DFT results

formula & space group & theory & result \\
\hline
monoclinic BaNi3As2 & C2/m & DFT-r2SCAN & interband imaginary permittivity ε″ at 0.5 eV 64; interband imaginary permittivity ε″ at 0.75 eV 42; interband imaginary permittivity ε″ at 1 eV 23; interband imaginary permittivity ε″ at 1.25 eV 16; interband imaginary permittivity ε″ at 1.5 eV 14; interband imaginary permittivity ε″ at 2 eV 12 \\
monoclinic Y3Rh2Si4 & C2/m & DFT-r2SCAN & interband imaginary permittivity ε″ at 3 eV 12; interband imaginary permittivity ε″ at 5 eV 8.7 \\
tetragonal FeCo2AlC & P4/mmm & DFT-r2SCAN & interband imaginary permittivity ε″ at 0.5 eV 32; interband imaginary permittivity ε″ at 0.75 eV 29; interband imaginary permittivity ε″ at 1 eV 30; interband imaginary permittivity ε″ at 1.25 eV 29; interband imaginary permittivity ε″ at 1.5 eV 27; interband imaginary permittivity ε″ at 2 eV 17 \\
orthorhombic Y4Bi3Se & Cmmm & r2SCAN+rVV10 & interband imaginary permittivity ε″ at 3 eV 12; interband imaginary permittivity ε″ at 5 eV 9.2 \\
monoclinic Zr2Ta & C2/m & DFT-r2SCAN & interband imaginary permittivity ε″ at 3 eV 15; interband imaginary permittivity ε″ at 5 eV 12 \\
orthorhombic Ru2AlGe & Pmma & DFT-r2SCAN & interband imaginary permittivity ε″ at 0.5 eV 27; interband imaginary permittivity ε″ at 0.75 eV 8.2; interband imaginary permittivity ε″ at 1 eV 3.9; interband imaginary permittivity ε″ at 1.25 eV 2.4; interband imaginary permittivity ε″ at 1.5 eV 2.3; interband imaginary permittivity ε″ at 2 eV 6.2 \\
SrAgAl3 & Cmcm & DFT-r2SCAN & interband imaginary permittivity ε″ at 3 eV 16; interband imaginary permittivity ε″ at 5 eV 4.0 \\
triclinic Cu2Mo3Se4 & P-1 & DFT-r2SCAN & interband imaginary permittivity ε″ at 0.5 eV 11; interband imaginary permittivity ε″ at 0.75 eV 7.9; interband imaginary permittivity ε″ at 1 eV 5.6; interband imaginary permittivity ε″ at 1.25 eV 3.6; interband imaginary permittivity ε″ at 1.5 eV 2.3; interband imaginary permittivity ε″ at 2 eV 7.5 \\
tetragonal Ir4Zn2InSn & P4/mmm & DFT-r2SCAN & interband imaginary permittivity ε″ at 0.5 eV 13; interband imaginary permittivity ε″ at 0.75 eV 18; interband imaginary permittivity ε″ at 1 eV 25; interband imaginary permittivity ε″ at 1.25 eV 24; interband imaginary permittivity ε″ at 1.5 eV 21; interband imaginary permittivity ε″ at 2 eV 17 \\
Pd2ZnIn4 & R-3m & DFT-r2SCAN & interband imaginary permittivity ε″ at 0.5 eV 69; interband imaginary permittivity ε″ at 0.75 eV 57; interband imaginary permittivity ε″ at 1 eV 33; interband imaginary permittivity ε″ at 1.25 eV 21; interband imaginary permittivity ε″ at 1.5 eV 20; interband imaginary permittivity ε″ at 2 eV 12 \\
monoclinic Ag2TeSe2 & C2/m & r2SCAN+rVV10 & interband imaginary permittivity ε″ at 0.5 eV 7.7; interband imaginary permittivity ε″ at 0.75 eV 6.8; interband imaginary permittivity ε″ at 1 eV 11; interband imaginary permittivity ε″ at 1.25 eV 14; interband imaginary permittivity ε″ at 1.5 eV 15; interband imaginary permittivity ε″ at 2 eV 19 \\
tetragonal Ti2SiP3 & P-4m2 & DFT-r2SCAN & interband imaginary permittivity ε″ at 0.5 eV 17; interband imaginary permittivity ε″ at 0.75 eV 17; interband imaginary permittivity ε″ at 1 eV 19; interband imaginary permittivity ε″ at 1.25 eV 15; interband imaginary permittivity ε″ at 1.5 eV 14; interband imaginary permittivity ε″ at 2 eV 21 \\
orthorhombic BaCaNi3Ge2 & Pmma & DFT-r2SCAN & interband imaginary permittivity ε″ at 3 eV 6.9; interband imaginary permittivity ε″ at 5 eV 5.9 \\
Ca2Cu4AlSi3 & P-4m2 & DFT-r2SCAN & interband imaginary permittivity ε″ at 3 eV 11; interband imaginary permittivity ε″ at 5 eV 7.3 \\
tetragonal ScMgPdPt & P4mm & DFT-r2SCAN & interband imaginary permittivity ε″ at 3 eV 7.1; interband imaginary permittivity ε″ at 5 eV 9.0 \\
hexagonal Zr6PtAs2 & P-62m & DFT-r2SCAN & interband imaginary permittivity ε″ at 3 eV 13; interband imaginary permittivity ε″ at 5 eV 11 \\
monoclinic TaPt8Ga2 & C2/m & DFT-r2SCAN & interband imaginary permittivity ε″ at 0.5 eV 82; interband imaginary permittivity ε″ at 0.75 eV 46; interband imaginary permittivity ε″ at 1 eV 35; interband imaginary permittivity ε″ at 1.25 eV 30; interband imaginary permittivity ε″ at 1.5 eV 29; interband imaginary permittivity ε″ at 2 eV 26 \\
MgIrCu & Imma & DFT-r2SCAN & interband imaginary permittivity ε″ at 0.5 eV 63; interband imaginary permittivity ε″ at 0.75 eV 41; interband imaginary permittivity ε″ at 1 eV 34; interband imaginary permittivity ε″ at 1.25 eV 26; interband imaginary permittivity ε″ at 1.5 eV 21; interband imaginary permittivity ε″ at 2 eV 17 \\
orthorhombic TiFeCoZn & Pmmm & DFT-r2SCAN & interband imaginary permittivity ε″ at 3 eV 20; interband imaginary permittivity ε″ at 5 eV 7.4 \\
orthorhombic Ba3In8Sn3 & Immm & DFT-r2SCAN & interband imaginary permittivity ε″ at 3 eV 12; interband imaginary permittivity ε″ at 5 eV 3.7 \\
L12 MnZn3 & Pm-3m & DFT-r2SCAN & interband imaginary permittivity ε″ at 0.5 eV 28; interband imaginary permittivity ε″ at 0.75 eV 30; interband imaginary permittivity ε″ at 1 eV 26; interband imaginary permittivity ε″ at 1.25 eV 42; interband imaginary permittivity ε″ at 1.5 eV 41; interband imaginary permittivity ε″ at 2 eV 29 \\
Sc2Ir5Sb & Pbam & DFT-r2SCAN & interband imaginary permittivity ε″ at 3 eV 22; interband imaginary permittivity ε″ at 5 eV 12 \\
tetragonal PtCu2Au & P4/mmm & DFT-r2SCAN & interband imaginary permittivity ε″ at 0.5 eV 37; interband imaginary permittivity ε″ at 0.75 eV 21; interband imaginary permittivity ε″ at 1 eV 22; interband imaginary permittivity ε″ at 1.25 eV 23; interband imaginary permittivity ε″ at 1.5 eV 27; interband imaginary permittivity ε″ at 2 eV 18 \\
orthorhombic AgAl & Pmmn & DFT-r2SCAN & interband imaginary permittivity ε″ at 3 eV 14; interband imaginary permittivity ε″ at 5 eV 3.1 \\
tetragonal Sr2NiNbO6 & I4/m & r2SCAN+U & interband imaginary permittivity ε″ at 3 eV 1.5; interband imaginary permittivity ε″ at 5 eV 5.7 \\
orthorhombic YMgB & Cmcm & DFT-r2SCAN & interband imaginary permittivity ε″ at 3 eV 8.5; interband imaginary permittivity ε″ at 5 eV 4.0 \\
tetragonal Ti2Ni2Pt2ZnAl & P-4m2 & DFT-r2SCAN & interband imaginary permittivity ε″ at 0.5 eV 55; interband imaginary permittivity ε″ at 0.75 eV 52; interband imaginary permittivity ε″ at 1 eV 20; interband imaginary permittivity ε″ at 1.25 eV 13; interband imaginary permittivity ε″ at 1.5 eV 18; interband imaginary permittivity ε″ at 2 eV 19 \\
cubic TiFe3C & Pm-3m & DFT-r2SCAN & interband imaginary permittivity ε″ at 0.5 eV 20; interband imaginary permittivity ε″ at 0.75 eV 21; interband imaginary permittivity ε″ at 1 eV 21; interband imaginary permittivity ε″ at 1.25 eV 24; interband imaginary permittivity ε″ at 1.5 eV 28; interband imaginary permittivity ε″ at 2 eV 24 \\
CaRhIn4 & Cmcm & DFT-r2SCAN & interband imaginary permittivity ε″ at 0.5 eV 117; interband imaginary permittivity ε″ at 0.75 eV 51; interband imaginary permittivity ε″ at 1 eV 37; interband imaginary permittivity ε″ at 1.25 eV 30; interband imaginary permittivity ε″ at 1.5 eV 24; interband imaginary permittivity ε″ at 2 eV 18 \\
rhombohedral CaLa2Pd9 & R-3m & DFT-r2SCAN & interband imaginary permittivity ε″ at 0.5 eV 39; interband imaginary permittivity ε″ at 0.75 eV 44; interband imaginary permittivity ε″ at 1 eV 32; interband imaginary permittivity ε″ at 1.25 eV 33; interband imaginary permittivity ε″ at 1.5 eV 32; interband imaginary permittivity ε″ at 2 eV 19 \\
CaAg9Sn2 & R-3m & DFT-r2SCAN & interband imaginary permittivity ε″ at 0.5 eV 103; interband imaginary permittivity ε″ at 0.75 eV 64; interband imaginary permittivity ε″ at 1 eV 59; interband imaginary permittivity ε″ at 1.25 eV 48; interband imaginary permittivity ε″ at 1.5 eV 28; interband imaginary permittivity ε″ at 2 eV 12 \\
monoclinic Pd3Au8 & C2/m & DFT-r2SCAN & interband imaginary permittivity ε″ at 3 eV 10; interband imaginary permittivity ε″ at 5 eV 4.9 \\